Computed values

HSE06 + spin-orbit coupling predicts that n-type carriers in ScAlCO [R$\bar{3}$m] has a thermoelectric power at 300 K and a carrier density of 1e+18 cm⁻³ of -560 μV/K, a thermoelectric power at 300 K and a carrier density of 1e+19 cm⁻³ of -363 μV/K, a thermoelectric power at 300 K and a carrier density of 1e+20 cm⁻³ of -179 μV/K and a thermoelectric power at 300 K and a carrier density of 1e+21 cm⁻³ of -39 μV/K.

r2SCAN+rVV10 gives Si(110) [Fd$\bar{3}$m] on KNdTe$_2$(10$\bar{1}$4) [R$\bar{3}$m] a work of interfacial separation of 0.679 J/m², a shortest distance across the interface of 2.58 Å and an interface dipole (ID) of 0.977 eV.

HSE06 predicts that a random mixed crystal of Zn$_{0.125}$Mg$_{0.875}$GeP$_2$ [I$\bar{4}$2d] has a conduction band edge near k = (0.14, 0, 1) relative to the VBM of 2.16 eV and an E$_c$(k) − E$_{VBM}$ at zone-boundary k = (0.5, 0.5, 0) of 2.40 eV.

r2SCAN gives Eu on Al's site in amorphous Al3O3N (mean over sites, Fermi level at the valence band's top, against distorted bcc Eu and fcc Al) (remark: the same calculation in HSE06 failed its lab check in oxides; a learned potential made the glass) a formation energy E^f[X^q] at q = +1 of 1.65 eV, a formation energy E^f[X^q] at q = 0 of 1.95 eV and a formation energy E^f[X^q] at q = -1 of 4.20 eV.